amorphous GeTeSe (atomic ratio Ge:Te:Se = 34:53:13) | DFT (r2SCAN) (remark: a learned potential made the glass) | total dielectric constant (electronic + ionic): 23.8
amorphous Zn76Mg24 oxide | DFT (r2SCAN) (remark: a learned potential made the glass) | total dielectric constant (electronic + ionic): 11.5
amorphous Sn66In34 oxide | DFT (r2SCAN) (remark: a learned potential made the glass) | total dielectric constant (electronic + ionic): 15.632
amorphous Si–Al–La–O–N (26.6 at.% Si, 11.1 at.% Al, 3.3 at.% La, 27.8 at.% O and 31.3 at.% N) | DFT (r2SCAN) (remark: a learned potential made the glass) | total dielectric constant (electronic + ionic): 9.071
amorphous Zr–La–Hf–Nb–O (13 at.% Zr, 9.9 at.% La, 6.5 at.% Hf, 4.8 at.% Nb and 65.8 at.% O) | DFT (r2SCAN) (remark: a learned potential made the glass) | total dielectric constant (electronic + ionic): 22.636
amorphous Ta–Ti–O (19.3 at.% Ta, 10.8 at.% Ti and 69.9 at.% O) | DFT (r2SCAN) (remark: a learned potential made the glass) | total dielectric constant (electronic + ionic): 22.774
amorphous Si–K–P–O (25 at.% Si, 8.1 at.% K, 3.7 at.% P and 63.2 at.% O) | DFT (r2SCAN) (remark: a learned potential made the glass) | total dielectric constant (electronic + ionic): 5.192
amorphous Zn–In–W–O (24.6 at.% Zn, 9.8 at.% In, 6.6 at.% W and 59 at.% O) | DFT (r2SCAN) (remark: a learned potential made the glass) | total dielectric constant (electronic + ionic): 16.892
amorphous Si–B–P–O (17.8 at.% Si, 15.7 at.% B, 2.1 at.% P and 64.4 at.% O) | DFT (r2SCAN) (remark: a learned potential made the glass) | total dielectric constant (electronic + ionic): 3.65
amorphous Si–La–Mg–O (19.7 at.% Si, 14.3 at.% La, 2.6 at.% Mg and 63.4 at.% O) | DFT (r2SCAN) (remark: a learned potential made the glass) | total dielectric constant (electronic + ionic): 13.133
amorphous Si–La–Al–O (21.4 at.% Si, 9.3 at.% La, 5 at.% Al and 64.3 at.% O) | DFT (r2SCAN) (remark: a learned potential made the glass) | total dielectric constant (electronic + ionic): 9.027
amorphous Hf–Ba–Al–O (24.1 at.% Hf, 6.6 at.% Ba, 5.8 at.% Al and 63.5 at.% O) | DFT (r2SCAN) (remark: a learned potential made the glass) | total dielectric constant (electronic + ionic): 15.875
amorphous Zn–Sn–Ga–O (34.2 at.% Zn, 5.9 at.% Sn, 5.5 at.% Ga and 54.3 at.% O) | DFT (r2SCAN) (remark: a learned potential made the glass) | total dielectric constant (electronic + ionic): 12.8
amorphous Al–Si–B–O (20 at.% Al, 11 at.% Si, 6.8 at.% B and 62.2 at.% O) | DFT (r2SCAN) (remark: a learned potential made the glass) | total dielectric constant (electronic + ionic): 5.991
amorphous AgGeSbSe (atomic ratio Ag:Ge:Sb:Se = 18:17:17:48) | DFT (r2SCAN) (remark: a learned potential made the glass) | total dielectric constant (electronic + ionic): 21.325
amorphous Hf–Ta–La–O (17.7 at.% Hf, 9.2 at.% Ta, 5.9 at.% La and 67.2 at.% O) | DFT (r2SCAN) (remark: a learned potential made the glass) | total dielectric constant (electronic + ionic): 19.930
amorphous Ta–Te–O (26.3 at.% Ta, 2.6 at.% Te and 71.1 at.% O) | DFT (r2SCAN) (remark: a learned potential made the glass) | total dielectric constant (electronic + ionic): 18.4